{"compound": "CdZn₃S₂O₂", "space_group": "#38", "method": "SevenNet-l3i5 (machine-learned potential)", "unit cell volume [Å³]": 287.0, "number of atoms in the cell": 16}
{"compound": "YInO₂F₂", "space_group": "#4", "method": "r²SCAN", "unit cell volume [Å³]": 168.0, "number of formula units Z": 2}